PdAl2S4 [I4/m]
functional: r²SCAN+rVV10
static dielectric constant κ: 8.6

K2BiAsSnS6 [P3]
functional: LDA
static dielectric constant κ: 19.0

Li8Ge2SO7 [Pm]
functional: PBE
static dielectric constant κ: 9.9

LaSBr (lanthanum sulfobromide) [P-62m]
functional: r2SCAN
static dielectric constant κ: 17.4

CaCO3 [Ama2], at 2.5 GPa
functional: PBE
static dielectric constant κ: 8.2
experimental value: CaCO3 (calcite, R-3c) at ambient pressure: static permittivity = 8 (300 K)

cinnabar (HgS) [P3221]
functional: r²SCAN+rVV10
static dielectric constant κ: 16.9
experimental value: static permittivity = 20 (cinnabar, at 1 MHz)

Li8TiO6 [R-3]
functional: PBEsol
static dielectric constant κ: 16.0

CdAlSbTe [R3m]
functional: r2SCAN
static dielectric constant κ: 11.4

Sc2GeSiO7 [Cm]
functional: r2SCAN
static dielectric constant κ: 10.7

AlH3 [R-3c], -0.75% biaxial strain in the (10-10) plane
functional: PBEsol
static dielectric constant κ: 12.6

Ac(HF2)3 [Pm-3]
functional: HSE06
static dielectric constant κ: 22.2

B1 rubidium chloride
functional: RPBE
static dielectric constant κ: 6.8
experimental value: static permittivity = 4.9 (single crystal, 293 K, at 1 kHz)